Computed values

C4H12Co2N2O8P2 (P-1, triclinic); r²SCAN+U+rVV10; density ρ 2.51 g/cm³
I-42d MgSiAs2(001) on Fm-3m NiO(100); r²SCAN+rVV10; work of separation (WoS) 1.05 J/m2; smallest cross-interface atomic separation 2.01 Å; interface dipole barrier 1.08 eV
Zr3IrN (Cmcm); r²SCAN; interband imaginary permittivity ε″ at 0.5 eV 54; interband imaginary permittivity ε″ at 0.75 eV 42; interband imaginary permittivity ε″ at 1 eV 30; interband imaginary permittivity ε″ at 1.25 eV 31; interband imaginary permittivity ε″ at 1.5 eV 29; interband imaginary permittivity ε″ at 2 eV 18
orthorhombic Ba2SiO4 (Pnma, orthorhombic), scandium substitutional on barium (ScBa) (20-fold site), 1-in-8 replacement; GGA-PBEsol; substitution energy 2.11 eV
melt-quenched amorphous Si0.38C0.4N0.22 (2.234 g/cc); r²SCAN+rVV10 (remark: a learned potential made the glass); harmonic lattice specific heat CV at 100 K 0.195 kJ/(kg K); harmonic lattice specific heat CV at 150 K 0.370 kJ/(kg K); harmonic lattice specific heat CV at 200 K 0.530 kJ/(kg K); harmonic lattice specific heat CV at 250 K 0.666 kJ/(kg K); harmonic lattice specific heat CV at 300 K 0.778 kJ/(kg K); harmonic lattice specific heat CV at 400 K 0.941 kJ/(kg K)
AlInZnO4 (Cmcm, orthorhombic); HSE; computed lowest direct bandgap 3.51 eV; computed band gap with SOC 3.34 eV
ZnAuYCa (F-43m, cubic); r²SCAN; intensity reflection coefficient at 450 nm 41 %; intensity reflection coefficient at 550 nm 40 %; intensity reflection coefficient at 633 nm 45 %; intensity reflection coefficient at 650 nm 47 %
Rb3Pd2O4 (Cmcm); HSE; computed energy gap 0.59 eV